Simulation summary

Interstitial O in Zn2SnO4 [Cmmm] was studied in r²SCAN with HSE06 band edges (remark: further charges may be stable), where its transition level above valence band (0/-2) equals 2.26 eV and its transition level below conduction band (0/-2) equals 0.23 eV. The V_Te-N_Te complex in ZnTe was studied in DFT-HSE06 (remark: the host may rearrange around N_Te–v_Te(-1); N_Te–v_Te can rearrange into a lower defect), where its transition level above valence band (+1/-1) equals 1.31 eV and its transition level below conduction band (+1/-1) equals 0.93 eV. V_S in NaRbS [P4/nmm] was studied in DD-RSH-CAM (remark: further charges may be stable), where its transition level above valence band (+2/+1) equals 2.07 eV, its transition level below conduction band (+2/+1) equals 2.70 eV, its transition level above valence band (+1/0) equals 3.32 eV and its transition level below conduction band (+1/0) equals 1.44 eV. Within DFT-HSE06, Os vacancy in OsSbSe [P21/c] (remark: further charges may be stable) is found to have a transition level above valence band (+1/0) of 0.68 eV, a transition level below conduction band (+1/0) of 1.11 eV, a transition level above valence band (0/-1) of 0.81 eV, a transition level below conduction band (0/-1) of 0.98 eV, a transition level above valence band (-1/-2) of 0.91 eV and a transition level below conduction band (-1/-2) of 0.88 eV. Within DD-RSH-CAM, V_O in double perovskite TaInBa₂O₆ (remark: further charges may be stable) is found to have a transition level above valence band (-1/-2) of 6.10 eV and a transition level below conduction band (-1/-2) of 1.06 eV. Within DFT-r2SCAN, the Mg_Hf-Al_Zr complex in ZrHfO₄ [Pc] (ordered alloy) (remark: the host may rearrange around Al_Zr–Mg_Hf(0); the host may rearrange around Al_Zr–Mg_Hf(-1); Al_Zr–Mg_Hf can rearrange into a lower defect) is found to have a transition level above valence band (0/-1) of 0.56 eV. F on S's site in InPS4 [I-4] was studied in DD-RSH-CAM, where its transition level above valence band (+1/-1) equals 2.65 eV and its transition level below conduction band (+1/-1) equals 1.53 eV. P_N in C₁₈H₁₈Br₂N₂ [P2₁/c] was studied in DFT-HSE06, where its transition level above valence band (+2/0) equals 0.28 eV and its transition level below conduction band (+2/0) equals 3.87 eV. V_O in C₁₅H₁₀CdO₆ [P2/c] (Wyckoff position 2e at (0, 0.51, 0.25)) was studied in r²SCAN+rVV10 with HSE06 band edges (remark: further charges may be stable), where its transition level above valence band (+2/0) equals 1.31 eV and its transition level below conduction band (+2/0) equals 2.00 eV. Within DD-RSH-CAM, V_S in sulvanite NbCu₃S₄ is found to have a transition level above valence band (+1/0) of 1.32 eV, a transition level below conduction band (+1/0) of 1.90 eV, a transition level above valence band (0/-1) of 3.07 eV and a transition level below conduction band (0/-1) of 0.15 eV. Te_Bi in half-Heusler BiNiSc was studied in DFT-HSE06 (remark: further charges may be stable), where its transition level above valence band (+1/0) equals 0.24 eV and its transition level below conduction band (+1/0) equals 0.02 eV. Within DFT-HSE06, Ru_Ba in tetragonal TiBaO₃ (remark: further charges may be stable; By its imaginary polar vibration the perfect crystal would distort at 0 K, and these numbers are for the undistorted form) is found to have a transition level above valence band (0/-1) of 2.93 eV and a transition level below conduction band (0/-1) of 0.42 eV. V_O in Li₂HPO₃·H₂O [P2₁/c] was studied in DD-RSH-CAM, where its transition level above valence band (+2/0) equals 4.80 eV, its transition level below conduction band (+2/0) equals 6.05 eV, its transition level above valence band (0/-2) equals 8.04 eV and its transition level below conduction band (0/-2) equals 2.81 eV. Li on Mg's site in MgP2O6 [C2/c] (site 4c at 0.25 0.25 0) was studied in r²SCAN with HSE06 band edges (remark: further charges may be stable), where its transition level above valence band (0/-1) equals 2.05 eV and its transition level below conduction band (0/-1) equals 5.69 eV. Within DFT-HSE06, N vacancy in amorphous AlN (mean over sites) (remark: this method failed its lab check in oxides; a learned potential made the glass; the carrier often lies away from the defect) is found to have a transition level above valence band (+1/-1) of 2.79 eV and a transition level below conduction band (+1/-1) of 0.72 eV. Within DFT-HSE06, Mg on Ge's site in alpha-quartz GeO2 [P3121] (remark: the host may rearrange around Mg_Ge(0); the host may rearrange around Mg_Ge(+1)) is found to have a transition level above valence band (+1/0) of 0.72 eV and a transition level below conduction band (+1/0) of 4.74 eV. Beᵢ in orthorhombic BeSiN₂ [Pna2₁] was studied in r²SCAN with HSE06 band edges (remark: further charges may be stable), where its transition level above valence band (+2/+1) equals 4.03 eV, its transition level below conduction band (+2/+1) equals 2.47 eV, its transition level above valence band (+1/0) equals 4.63 eV and its transition level below conduction band (+1/0) equals 1.88 eV. Geᵢ in TiGeO₄ [P2₁/c] was studied in DD-RSH-CAM, where its transition level above valence band (+4/+3) equals 3.26 eV, its transition level below conduction band (+4/+3) equals 0.96 eV, its transition level above valence band (+3/+2) equals 3.70 eV and its transition level below conduction band (+3/+2) equals 0.52 eV. The Hᵢ-O_N complex in β-Si₃N₄ [P6₃/m] was studied in DFT-r2SCAN (remark: the host may rearrange around O_N–H_i(0)), where its transition level above valence band (+2/0) equals 0.91 eV and its transition level above valence band (0/-2) equals 4.71 eV. Sn_Cd in chalcopyrite SnCdAs₂ [I4̄2d] was studied in DFT-HSE06 (remark: further charges may be stable), where its transition level above valence band (+2/+1) equals 0.27 eV, its transition level below conduction band (+2/+1) equals 0.01 eV, its transition level above valence band (+1/0) equals 0.28 eV and its transition level below conduction band (+1/0) equals 0.00 eV. Feᵢ in GaN was studied in r²SCAN with HSE06 band edges, where its transition level above valence band (+3/+2) equals 0.41 eV, its transition level below conduction band (+3/+2) equals 2.79 eV, its transition level above valence band (+2/+1) equals 1.75 eV, its transition level below conduction band (+2/+1) equals 1.45 eV, its transition level above valence band (+1/0) equals 2.95 eV and its transition level below conduction band (+1/0) equals 0.25 eV. The Si_Y-N_O complex in cubic Y₂O₃ [Ia3̄] was studied in PBE0, where its transition level above valence band (+4/+3) equals 2.03 eV, its transition level above valence band (+3/+2) equals 2.34 eV, its transition level above valence band (+2/+1) equals 2.41 eV, its transition level above valence band (+1/0) equals 2.72 eV and its transition level above valence band (0/-2) equals 5.26 eV. N_Se in β-GaSe [P6₃/mmc] was studied in r²SCAN+rVV10 with HSE06 band edges, where its transition level above valence band (0/-1) equals 0.22 eV and its transition level below conduction band (0/-1) equals 1.66 eV. Within r²SCAN with HSE06 band edges, Na_K in MgK₂H₄ [I4/mmm] is found to have a transition level above valence band (+2/0) of 1.08 eV, a transition level below conduction band (+2/0) of 3.43 eV, a transition level above valence band (0/-1) of 4.47 eV and a transition level below conduction band (0/-1) of 0.04 eV. Within r²SCAN with HSE06 band edges, Snᵢ in SnAl₄O₇ [Pmn2₁] (remark: further charges may be stable) is found to have a transition level above valence band (+2/+1) of 1.93 eV, a transition level below conduction band (+2/+1) of 2.74 eV, a transition level above valence band (+1/0) of 2.97 eV and a transition level below conduction band (+1/0) of 1.70 eV. F_O in BiHSe₂O₆ [Cc] (Wyckoff site 4a, x = 0.22, y = 0.33, z = 0.62) was studied in DFT-HSE06 (remark: further charges may be stable), where its transition level above valence band (+1/-1) equals 2.71 eV and its transition level below conduction band (+1/-1) equals 2.17 eV. Hᵢ in RhZnF₅ [C2/c] was studied in DD-RSH-CAM, where its transition level above valence band (+1/0) equals 4.34 eV, its transition level below conduction band (+1/0) equals 2.30 eV, its transition level above valence band (0/-1) equals 5.64 eV and its transition level below conduction band (0/-1) equals 1.00 eV. Within DFT-HSE06, Si_Al in Ruddlesden-Popper Al₂La₂SrO₇ [I4/mmm] (remark: further charges may be stable) is found to have a transition level above valence band (+1/0) of 4.35 eV and a transition level below conduction band (+1/0) of 0.02 eV. A vanadium-for-Zr substitution in ZrCuKS₃ [Cmcm] was studied in r²SCAN with HSE06 band edges, where its transition level above valence band (+1/0) equals 0.12 eV, its transition level below conduction band (+1/0) equals 1.37 eV, its transition level above valence band (0/-1) equals 0.60 eV, its transition level below conduction band (0/-1) equals 0.88 eV, its transition level above valence band (-1/-2) equals 1.21 eV and its transition level below conduction band (-1/-2) equals 0.28 eV. Interstitial H in KBiS2 [R-3m] was studied in DD-RSH-CAM, where its transition level above valence band (+1/-1) equals 2.18 eV and its transition level below conduction band (+1/-1) equals 0.18 eV. Zr on In's site in In2S3 [R-3c] was studied in r²SCAN with HSE06 band edges (remark: further charges may be stable), where its transition level above valence band (+1/0) equals 1.39 eV and its transition level below conduction band (+1/0) equals 0.00 eV. C_O in BeSeO₃·H₂O [P2₁2₁2₁] (Wyckoff site 4a, x = 0.21, y = 0.83, z = 0.88) was studied in r²SCAN with HSE06 band edges, where its transition level above valence band (-1/-2) equals 3.61 eV and its transition level below conduction band (-1/-2) equals 2.97 eV.